DFT results

| Formula | Symmetry | Method | Remark | Result |
|---|---|---|---|---|
| ZnY₂Se₄ | Pnma | r²SCAN+rVV10 | - | magnetic moment 0.00 μB per formula unit |
| HgDy₄ | I4/mmm | r²SCAN | 4f moments left out | net magnetic moment 1.07 μB/formula unit |
| ZnMg₂SeS₂ | Cmc2₁ | r²SCAN | - | magnetic moment 0.00 μB per formula unit |
| Pt₄Ni₂FeMn | I4/mmm | PBE | another spin order may be lower | net moment 9.44 μB/formula unit |
| VFeO₃ | P6₃/mmc | r²SCAN+rVV10 | - | net moment 0.00 μB/formula unit |
| MoVN₂ | P4/mmm | PBE | another spin order may be lower | magnetic moment 0.50 μB per formula unit |
| Pt₇V | Fm3̄m | optPBE-vdW | doubtful; another spin order may be lower | total magnetic moment 1.49 μB per formula unit |
| NpHgO₄ | Cmmm | r²SCAN+U | - | total magnetic moment 0.00 μB/formula unit |
| Heusler Rh2MnSn | Fm-3m | r²SCAN+D4 | - | net magnetic moment 5.02 μB/formula unit |
| LiAt | Fm-3m | r²SCAN | - | total magnetic moment 0.00 μB per formula unit |
| B2 YRh | Pm-3m | HSE06+D3 | - | total magnetic moment per formula unit 0.00 μB |
| Ni₃SiB | C2/m | r²SCAN | - | magnetic moment 0.00 μB per formula unit |
| PdSrS₂ | Cmcm | r²SCAN | - | total magnetic moment 0.00 μB per formula unit |
| MnCd₄Se₂Te₃ | Imm2 | PBEsol | not the ground state | net moment 5.0 μB per formula unit |
| Bi₂MnSc | Pmma | r²SCAN | - | net magnetic moment 4.1 μB/formula unit |
| WMnSiS₆ | Pc | r²SCAN+rVV10 | - | net moment 0.00 μB per formula unit |
| antiperovskite PtMn₃N | Pm3̄m | AM05 | not the ground state | total spin moment 9.72 μB/formula unit |
| ZnGa2S4 | P-42m | r²SCAN | - | total spin moment 0.00 μB/formula unit |
| Co₃FeY₂Si₄ | C222 | r²SCAN | - | magnetic moment 0.00 μB/formula unit |
| Mn₄HfCa₅O₁₅ | R3̄m | r²SCAN | - | net magnetic moment per formula unit 0.00 μB |
| Li₂Si₂O₅ | Ccc2 | PBE | - | total spin moment per formula unit 0.00 μB |
| Nb₄Ba₅LiO₁₅ | R3̄m | r²SCAN | - | magnetic moment 0.99 μB/formula unit |
| Ru4Zn2SnGe | P4/mmm | r²SCAN+rVV10 | the magnetic order is undecided | magnetic moment per formula unit 1.01 μB |
| L12 MnPd3 | Pm-3m | PBEsol | other calculations of this phase find no net moment | magnetic moment per formula unit 4.5 μB |
| LiNbCo2B8 | Amm2 | r²SCAN | - | magnetic moment 0.00 μB/formula unit |
| PtFr₂Te₂ | Immm | optB86b-vdW | - | net magnetic moment 0.00 μB per formula unit |
| VSSe | P3m1 | PBE+D3(BJ) | - | net moment per formula unit 0.44 μB |
| rhombohedral HoOF | - | HSE06 | other calculations of this phase find no net moment | total magnetic moment 4.00 μB/formula unit |
| WRuNaO₆ | P2₁/m | r²SCAN+rVV10 | - | total spin moment per formula unit 0.00 μB |
| AgTe₃I | Pmna | r²SCAN+D3 | - | net moment 0.00 μB/formula unit |
| CdCuRb₂F₆ | P4/mmm | r²SCAN | - | magnetic moment per formula unit 0.00 μB |
| GeW2O8 | P2/c | HSE06 | - | magnetic moment 0.00 μB per formula unit |